Calculated properties

the strontium silver iron chloride SrAgFe<sub>2</sub>Cl<sub>8</sub> [C2/m, No. 12] was studied in r2SCAN+U+rVV10, where its Fe–Cl nearest-neighbor distance equals 2.18 Å, its Ag–Cl nearest-neighbor distance equals 2.49 Å and its Sr–Cl nearest-neighbor distance equals 2.80 Å.
La<sub>2</sub>Pd<sub>4</sub>AuGa<sub>3</sub> intermetallic [P-4m2, No. 115] was studied in r²SCAN, where its Pd–Ga nearest-neighbor distance equals 2.49 Å, its Pd–Au nearest-neighbor distance equals 2.71 Å and its La–Pd nearest-neighbor distance equals 3.17 Å.